DFT results

When PbLuCuSe3 (Cmcm) is calculated with HSE06, the unit cell volume (24 atoms) is 568.8 Å³.
When GdNi7O12 (Im-3) is calculated with r2SCAN, the unit cell volume (Z = 2) is 367.2 Å³ and the volume per atom is 9.180 Å³.
We ran PBE on Tl3I2Br (P-6m2) and found that its unit cell volume (Z = 1) is 257.1 Å³.
When KLa2CuTeS3 (Cmcm) is calculated with PBEsol, the unit cell volume (Z = 4) is 880.3 Å³ and the volume per atom is 27.51 Å³.
We ran r2SCAN on Sc3TaN4 (Cmmm) and found that its unit cell volume is 176.3 Å³ and its number of atoms in the cell is 16.
When PtWCl6 (P-1) is calculated with r2SCAN+rVV10, the unit cell volume is 430.6 Å³ and the number of formula units Z is 2.
When wurtzite ZnS is calculated with SevenNet-l3i5 (machine-learned potential), the unit cell volume (Z = 2) is 81.08 Å³.
When WMoGeSi3 (Amm2) is calculated with PET-MAD-S 1.6 (machine-learned potential), the unit cell volume is 164.5 Å³ and the number of formula units Z is 2.